Task: estimate the HSE06 result for tetragonal Ti2Cu3 (space group I4/mmm) (remark: other calculations of this phase find no net moment).
Answer: total spin moment per formula unit 1.60 μB

Task: estimate the r²SCAN+rVV10 result for monoclinic Zr2PtSb4 (space group P2_1/m).
Answer: net moment 0.00 μB/formula unit

Q: What does r²SCAN give for monoclinic TbCl2F (space group C2/c) (remark: 4f moments left out)?
A: The net magnetisation is 0.00 μB per formula unit.

Q: What does PBEsol give for trigonal Au4Co5Sn3 (space group P3m1) (remark: another spin order may be lower)?
A: The magnetic moment is 5.23 μB/formula unit.

Task: estimate the r²SCAN result for AlB2-type VB2 (space group P6/mmm).
Answer: net magnetic moment 0.00 μB per formula unit

Q: What does PBEsol give for tetragonal Cr2FeNi3 (space group P4/mmm) (remark: another spin order may be lower)?
A: The magnetic moment per formula unit is 3.47 μB.

Task: estimate the r²SCAN result for cubic Cs2MnVF6 (space group Fm-3m).
Answer: total magnetic moment 2.0 μB/formula unit

Q: What does r²SCAN give for tetragonal La2MgSn2 (space group P4/mbm)?
A: The net magnetic moment is 0.00 μB/formula unit.

Task: estimate the r²SCAN result for kesterite Cu2BeSnS4.
Answer: net moment per formula unit 0.00 μB

Q: What does PBEsol give for orthorhombic Mn2C (space group Pnnm)?
A: The magnetic moment is 2.83 μB/formula unit.

Q: What does r²SCAN+rVV10 give for triclinic TiGeMoS4 (space group P-1)?
A: The magnetic moment per formula unit is 0.00 μB.

Task: estimate the r²SCAN result for NiIn2O4 (space group Imma) (remark: other calculations of this phase find no net moment).
Answer: total spin moment 2.00 μB per formula unit

Task: estimate the r²SCAN result for Na3Mg2NbO6 (space group Fddd).
Answer: total spin moment 0.00 μB per formula unit

Q: What does r²SCAN give for orthorhombic Mn2SnS4 (space group Imma)?
A: The total magnetic moment per formula unit is 0.00 μB.

Task: estimate the r²SCAN+rVV10 result for triclinic Na2ZnIn2S5 (space group P-1).
Answer: magnetic moment per formula unit 0.00 μB

Q: What does r²SCAN+U give for triclinic Li9Fe5O14 (space group P1) (remark: the magnetic order is undecided)?
A: The magnetic moment per formula unit is 3.00 μB.